First-principles data

At the r2SCAN meta-GGA level, Hg2Mo2O7 (P-1) shows an upper limit of the phonon spectrum of 977 cm-1, a first moment of the normalized phonon density of states of 343 cm-1, a Debye temperature θD from the average phonon frequency of 658 K, a widest phononic band gap of 37 cm-1, a zero-point vibrational energy (ZPVE) of 63.7 meV atom⁻¹ and a cv at 298 K of 0.300 kJ/(kg K). According to r2SCAN meta-GGA, Cs2LiVO4 (Cmc21) has an upper limit of the phonon spectrum of 887 cm-1, a maximum ωLO(Γ) of 887 cm-1, a first moment of the normalized phonon density of states of 317 cm-1, a Debye temperature θD from the average phonon frequency of 608 K, a widest phononic band gap of 273 cm-1 and a zero-point vibrational energy (ZPVE) of 59.0 meV atom⁻¹. According to r2SCAN+rVV10, V3Te2 (I4/mmm) has an upper limit of the phonon spectrum of 300 cm-1, a first moment of the normalized phonon density of states of 160 cm-1, a Debye temperature θD from the average phonon frequency of 306 K, a widest phononic band gap of 53 cm-1, a zero-point vibrational energy (ZPVE) of 29.7 meV atom⁻¹ and a cv at 298 K of 0.289 kJ/(kg K). At the r2SCAN meta-GGA level, HfZrRh2Sb2 (R3m) shows an upper limit of the phonon spectrum of 243 cm-1, a maximum ωLO(Γ) of 243 cm-1, a first moment of the normalized phonon density of states of 159 cm-1, a Debye temperature θD from the average phonon frequency of 305 K, a widest phononic band gap of 0 cm-1 and a zero-point vibrational energy (ZPVE) of 29.5 meV atom⁻¹.